{"formula": "CaGdNi2P2", "sg": "#194", "xc": "r2SCAN meta-GGA", "conventional cell volume (12 atoms) [Å³]": 210.0, "volume per atom [Å³]": 17.50}
{"formula": "La2Mg3Pt2Al", "sg": "#8", "xc": "r2SCAN meta-GGA", "volume of the unit cell [Å³]": 363.2, "number of atoms in the cell": 16, "volume per atom [Å³]": 22.70}
{"formula": "Fe3Pb", "sg": "#194", "xc": "SevenNet-0 (machine-learned potential)", "unit-cell volume [Å³]": 115.2, "number of formula units Z": 2}
{"formula": "Mn2Cd3Ga7", "sg": "#12", "xc": "DFT (PBE)", "unit-cell volume [Å³]": 461.3, "number of atoms in the cell": 24}
{"formula": "SiGe", "sg": "#8", "xc": "Tersoff (force field)", "unit cell volume [Å³]": 340.4, "number of formula units Z": 8}
{"formula": "Zr3Co2Sn3", "sg": "#189", "xc": "DFT (PBEsol)", "cell volume V (8 atoms) [Å³]": 148.3, "volume per atom [Å³]": 18.53}
{"formula": "fluorite-type strontium chloride", "xc": "DFT (PBE)", "unit cell volume (12 atoms) [Å³]": 347.5, "volume per atom [Å³]": 28.96}
{"formula": "V2Sb", "sg": "#139", "xc": "r2SCAN meta-GGA", "cell volume V (12 atoms) [Å³]": 218.6, "volume per atom [Å³]": 18.22}
{"formula": "PdCuGa2", "sg": "P4/mmm", "xc": "HSE03", "unit cell volume (Z = 1) [Å³]": 56.90}
{"formula": "B2NP", "sg": "#31", "xc": "SOGGA11", "volume of the unit cell [Å³]": 67.74, "number of atoms in the cell": 8}
{"formula": "Co3RuAl2", "sg": "P4mm", "xc": "BEEF-vdW", "volume of the conventional unit cell (6 atoms) [Å³]": 73.92}
{"formula": "Sc3Ru2Ga", "sg": "#123", "xc": "MACE-MPA-0 (machine-learned potential)", "cell volume V (Z = 1) [Å³]": 103.8}
{"formula": "MgRu3Sb3", "sg": "#169", "xc": "r2SCAN+rVV10", "unit cell volume (42 atoms) [Å³]": 775.7, "volume per atom [Å³]": 18.47}
{"formula": "AgHg", "sg": "#62", "xc": "r2SCAN meta-GGA", "cell volume V [Å³]": 158.6, "number of atoms in the cell": 8}
{"formula": "BaCa2Ti3O9", "sg": "#65", "xc": "DFT (PBE)", "volume of the unit cell [Å³]": 367.4, "number of formula units Z": 2, "volume per atom [Å³]": 12.25}
{"formula": "LaNiGe", "sg": "#194", "xc": "PET-OMat-S (machine-learned potential)", "cell volume (6 atoms) [Å³]": 127.9}
{"formula": "Nb5Si3", "sg": "P63/mcm", "xc": "r2SCAN+rVV10", "unit cell volume (Z = 2) [Å³]": 258.4, "volume per atom [Å³]": 16.15}
{"formula": "Lu2Cr7N9", "sg": "#148", "xc": "HSE06 hybrid DFT", "unit cell volume (hexagonal axes) [Å³]": 529.7, "number of atoms in the cell": 54}
{"formula": "LaIr3", "sg": "#166", "xc": "r2SCAN meta-GGA", "unit-cell volume (hexagonal axes, 36 atoms) [Å³]": 667.4, "volume per atom [Å³]": 18.54}
{"formula": "LuAP (LuAlO3)", "sg": "#62", "xc": "r2SCAN+rVV10", "unit cell volume (Z = 4) [Å³]": 196.8}
{"formula": "AlMn", "sg": "#123", "xc": "DFT (PBEsol)", "remark": "not the ground state", "unit cell volume (Z = 1) [Å³]": 24.85}
{"formula": "ordered Hf0.5Zr0.5O2", "sg": "#11", "xc": "PET-OMat-S+D3(BJ) (machine-learned potential)", "unit cell volume (12 atoms) [Å³]": 134.0}
{"formula": "WSeTe", "sg": "P-6m2", "xc": "r2SCAN+D3(BJ)", "volume of the conventional unit cell [Å³]": 137.2, "number of formula units Z": 2}
{"formula": "NaAgZnSiTe4", "sg": "#82", "xc": "DFT-LDA", "unit cell volume (Z = 2) [Å³]": 469.8}
{"formula": "HfO2", "sg": "Pbcn", "xc": "r2SCAN meta-GGA", "cell volume V [Å³]": 147.1, "number of formula units Z": 4}
{"formula": "platinum(II) sulfate (PtSO4)", "sg": "#15", "xc": "r2SCAN meta-GGA", "unit cell volume (Z = 4) [Å³]": 342.2}
{"formula": "Rb3CaCe3S8", "sg": "#166", "xc": "r2SCAN+rVV10", "cell volume V (hexagonal axes, Z = 3) [Å³]": 1343}
{"formula": "Ca2Ag2Al", "sg": "#71", "xc": "BEEF-vdW", "volume of the unit cell (Z = 2) [Å³]": 250.8, "volume per atom [Å³]": 25.08}
{"formula": "ErNiB4", "sg": "#55", "xc": "r2SCAN meta-GGA", "unit cell volume [Å³]": 225.6, "number of atoms in the cell": 24}
{"formula": "Hf2ZrC3", "sg": "#10", "xc": "MACE-MPA-0 (machine-learned potential)", "unit-cell volume (Z = 2) [Å³]": 153.5}
{"formula": "GaAl4As2Bi3", "sg": "I-4m2", "xc": "DFT (PBEsol)", "volume of the conventional unit cell [Å³]": 561.1, "number of formula units Z": 2}
{"formula": "W2IrRu", "sg": "#139", "xc": "HSE12s", "unit cell volume (8 atoms) [Å³]": 116.4, "volume per atom [Å³]": 14.54}